According to GGA-PBEsol, TaAlCo2Cu2 (Imm2, no. 44) has a cell volume of 148.5 Å³ and a number of formula units Z of 2.
According to GGA-PBEsol, Nb2Zn (P4/nmm, no. 129) has a cell volume of 99.51 Å³ and a number of formula units Z of 2.
At the rev-vdW-DF2 level, W3Se3S2Te (Cm, no. 8) shows a cell volume of 369.4 Å³ and a number of atoms in the cell of 18.
At the r²SCAN level, Hf2MoIn (P4/mmm, no. 123) shows a cell volume of 79.60 Å³, a number of formula units Z of 1 and a volume per atom of 19.90 Å³.
At the r²SCAN level, Ti4SnON2 (P-6m2) shows a cell volume of 96.08 Å³ and a number of formula units Z of 1.
At the WC level, BaPbZrSnO6 (F-43m, no. 216) shows a cell volume of 561.1 Å³ and a number of atoms in the cell of 40.
At the GFN1-xTB (tight binding) level, Si5Ge7 (Cm, no. 8) shows a cell volume of 557.8 Å³ and a number of atoms in the cell of 24.
According to AM05, BaSrMg2 (P4/mmm, no. 123) has a cell volume of 150.6 Å³, a number of formula units Z of 1 and a volume per atom of 37.65 Å³.
At the MACE-MPA-0 (machine-learned potential) level, CuGeP2 (I-42d, no. 122) shows a cell volume (Z = 4) of 307.8 Å³.
According to MACE-MPA-0 (machine-learned potential), VTiAs2 (Pmc21) has a cell volume (Z = 2) of 130.0 Å³.
According to GGA-PBE, ordered Al0.5In0.5P0.25As0.75 (Pmm2, no. 25) has a cell volume (8 atoms) of 204.6 Å³ and a volume per atom of 25.57 Å³.
At the r²SCAN level, Ba2NiRuTe6 (P-1, no. 2) shows a cell volume of 320.9 Å³ and a number of atoms in the cell of 10.
According to r2SCAN+rVV10, C14H14Cl2FeN3O3 (P-1, no. 2) has a cell volume (Z = 2) of 757.8 Å³.
At the r²SCAN level, titanium orthosilicate (I-4m2, no. 119) shows a cell volume of 120.6 Å³ and a number of formula units Z of 2.
According to GGA-PBEsol, CeRuAsO (P4/nmm, no. 129) has a cell volume of 130.2 Å³, a number of formula units Z of 2 and a volume per atom of 16.27 Å³.
According to GGA-PBEsol, GeSi5C6 (P3m1) has a cell volume of 127.1 Å³ and a number of formula units Z of 1.
At the r²SCAN level, La3RuGe2 (Pnma) shows a cell volume of 638.4 Å³ and a number of atoms in the cell of 24.
According to r²SCAN, Cu2CdSiTeS3 (Cm) has a cell volume of 337.4 Å³, a number of formula units Z of 2 and a volume per atom of 21.09 Å³.
According to DFT-LDA, ordered Al0.75Ga0.25GeSe (R-3m, no. 166) has a cell volume (hexagonal axes, 72 atoms) of 1683 Å³.
At the GGA-PBE level, Mg2ScO2(BO3) (P2/m, no. 10) shows a cell volume of 185.9 Å³ and a number of atoms in the cell of 18.
According to r2SCAN+rVV10, KLaVO4 (P4/nmm) has a cell volume (14 atoms) of 201.2 Å³.
At the GGA-PBEsol level, ordered In0.75Al0.25Sb (R-3m, no. 166) shows a cell volume (hexagonal axes, 24 atoms) of 634.0 Å³.
According to r²SCAN, face-centered cubic rhodium has a cell volume of 55.07 Å³ and a number of atoms in the cell of 4.
According to r²SCAN, Sr3Al3Ge2NbO14 (P321, no. 150) has a cell volume of 303.2 Å³, a number of atoms in the cell of 23 and a volume per atom of 13.18 Å³.
According to MS2, Cs (Im-3m) has a cell volume of 241.2 Å³, a number of atoms in the cell of 2 and a volume per atom of 120.6 Å³.
According to r²SCAN, C14 TaCo2 (P63/mmc, no. 194) has a cell volume (12 atoms) of 148.1 Å³.
At the r2SCAN+rVV10 level, K2Nd3Te2Se2S (R3m) shows a cell volume (hexagonal axes) of 934.5 Å³ and a number of atoms in the cell of 30.
According to PET-OMAD-S (machine-learned potential), SnSi3C2Ge2 (Pm, no. 6) has a cell volume of 124.8 Å³ and a number of formula units Z of 1.
According to r2SCAN+rVV10, Au3Cu (P63/mmc, no. 194) has a cell volume (Z = 2) of 127.0 Å³.
According to r²SCAN, CaNi2Ge (P63/mmc, no. 194) has a cell volume (Z = 2) of 139.3 Å³.
At the GGA-PBEsol level, LiCd2P2 (I4/mmm, no. 139) shows a cell volume (Z = 2) of 203.5 Å³.
At the r²SCAN level, AcHO (Pnma) shows a cell volume of 209.8 Å³ and a number of formula units Z of 4.